First-principles data

We ran r²SCAN on SrCu3Se3 (strontium copper selenide) in P63/m, hexagonal and found that its volume of the unit cell is 321.0 Å³, its number of atoms in the cell is 14 and its volume per atom is 22.93 Å³.

We ran PBE+D3(BJ) on WPI in P-6m2 and found that its unit cell volume (6 atoms) is 117.2 Å³ and its volume per atom is 19.53 Å³.

We ran LDA+U on ZnAlBO4 in I-4, tetragonal and found that its unit cell volume (14 atoms) is 133.1 Å³.

When Rb4OBr2 in I4/mmm, tetragonal is calculated with GGA-PBEsol, the cell volume V is 498.0 Å³ and the number of formula units Z is 2.

When Al2BNP2 in Cm, monoclinic is calculated with MACE-MPA-0 (machine-learned potential), the unit cell volume is 169.1 Å³ and the number of atoms in the cell is 12.

When NiAu31Tl15GeAs4P28 in Pm, monoclinic is calculated with r²SCAN, the volume of the conventional unit cell (Z = 1) is 1722 Å³.

When BiZrTe3 in R3m is calculated with r²SCAN+D3, the cell volume V (hexagonal axes, Z = 3) is 469.3 Å³ and the volume per atom is 31.29 Å³.

We ran GGA-PBEsol on Sr3CaS4 (strontium calcium sulfide) in Pm-3m, cubic and found that its volume of the unit cell is 205.7 Å³ and its number of formula units Z is 1.

When BaRhGe3 (barium rhodium germanide) in I4mm, tetragonal is calculated with MACE-MPA-0 (machine-learned potential), the unit cell volume is 219.1 Å³ and the number of formula units Z is 2.

We ran EAM (force field) on TaAu4 intermetallic in I4/mmm, tetragonal (remark: doubtful: it relaxed to a cell whose proportions differ from the given one's by over 8%) and found that its volume of the unit cell is 174.0 Å³ and its number of atoms in the cell is 10.

We ran B3LYP on Hg2Zn3S2Se3 in Imm2, orthorhombic and found that its unit-cell volume is 506.4 Å³ and its number of formula units Z is 2.

When InAsO3 in R3m is calculated with SCAN, the cell volume (hexagonal axes) is 232.4 Å³ and the number of formula units Z is 3.

When ZnNiTe2 in P-3m1 is calculated with SevenNet-0 (machine-learned potential), the cell volume V is 83.03 Å³ and the number of formula units Z is 1.

We ran N12 on HfZnGa2 intermetallic in C2/m, monoclinic and found that its cell volume V (Z = 2) is 127.4 Å³.

When In2BSb3 in Imm2, orthorhombic is calculated with r²SCAN, the unit cell volume (12 atoms) is 344.2 Å³ and the volume per atom is 28.68 Å³.

When Ca3MnCuO5 (calcium manganese copper oxide) in Imm2, orthorhombic is calculated with BLYP, the unit cell volume is 261.0 Å³ and the number of formula units Z is 2.

When anti-PbCl2-type Cs2Se is calculated with GGA-PBEsol, the conventional cell volume (12 atoms) is 508.0 Å³.

We ran MACE-MPA-0 (machine-learned potential) on TiAlCo4 intermetallic in F-43m, cubic and found that its unit cell volume (24 atoms) is 291.6 Å³ and its volume per atom is 12.15 Å³.

We ran GGA-PBE on KBiTi2O6 (potassium bismuth titanium oxide) in Amm2, orthorhombic and found that its volume of the conventional unit cell (20 atoms) is 255.7 Å³ and its volume per atom is 12.79 Å³.

We ran GGA-PBEsol on GeSi3 in Pmc21, orthorhombic and found that its unit-cell volume is 164.9 Å³ and its number of formula units Z is 2.

When WAs2 (tungsten arsenide) in I4/mmm, tetragonal is calculated with PBE+D3(BJ) (remark: doubtful: it relaxed to a cell whose proportions differ from the given one's by over 8%), the cell volume is 103.9 Å³ and the number of atoms in the cell is 6.

When AuSbO2 in R-3m, rhombohedral is calculated with LDA, the unit-cell volume (hexagonal axes) is 199.4 Å³ and the number of formula units Z is 3.

We ran PBEsol+D3 on ordered Mg0.5Cd0.5S0.75Se0.25 in P3m1, trigonal and found that its unit cell volume (8 atoms) is 190.3 Å³.

We ran SevenNet-l3i5 (machine-learned potential) on Pd3O8 (palladium oxide) in R-3, rhombohedral and found that its unit cell volume (hexagonal axes, Z = 3) is 367.2 Å³ and its volume per atom is 11.13 Å³.

When Cs4HClBr2 in P2/m is calculated with PET-OMAD-S (machine-learned potential), the cell volume is 332.1 Å³ and the number of atoms in the cell is 8.

We ran PET-MAD-S 1.6 (machine-learned potential) on PbCdGeTe4 in I-4 and found that its cell volume (14 atoms) is 546.5 Å³ and its volume per atom is 39.04 Å³.

When InBN2 in P3m1, trigonal is calculated with rev-vdW-DF2, the unit cell volume (8 atoms) is 79.85 Å³ and the volume per atom is 9.981 Å³.

We ran optB88-vdW on ordered Zr0.25Ti0.75Si in Pm, monoclinic and found that its volume of the unit cell is 125.9 Å³ and its number of atoms in the cell is 8.

When Ti3Tc2Pd intermetallic in P4/mmm, tetragonal is calculated with r²SCAN, the unit-cell volume is 90.36 Å³, the number of formula units Z is 1 and the volume per atom is 15.06 Å³.

When LiGaSnSe4 (lithium gallium tin selenide) in I-4, tetragonal is calculated with r²SCAN+rVV10, the unit cell volume is 364.8 Å³ and the number of formula units Z is 2.

When CsK2Au7 intermetallic in Amm2, orthorhombic is calculated with r²SCAN, the cell volume is 546.2 Å³ and the number of atoms in the cell is 20.

When LiHS·H2O in Pmn21 is calculated with optB86b-vdW, the volume of the unit cell is 148.2 Å³, the number of formula units Z is 2 and the volume per atom is 12.35 Å³.